Within rev-vdW-DF2, cubic MgRhCuSn [F-43m] is found to have a cell volume V of 254.0 Å³, a number of atoms in the cell of 16 and a volume per atom of 15.88 Å³.
Within r2SCAN, ZnTe [F-43m] is found to have a unit cell volume of 228.4 Å³, a number of atoms in the cell of 8 and a volume per atom of 28.54 Å³.